DFT results

r²SCAN+U predicts that Na3Cu(NO3)(P2O7)·3H2O (P21/m) has a conventional cell volume of 561.1 Å³ and a number of atoms in the cell of 52. PBEsol gives Sc5InN6 (P2/m) a volume of the unit cell of 136.6 Å³ and a number of atoms in the cell of 12.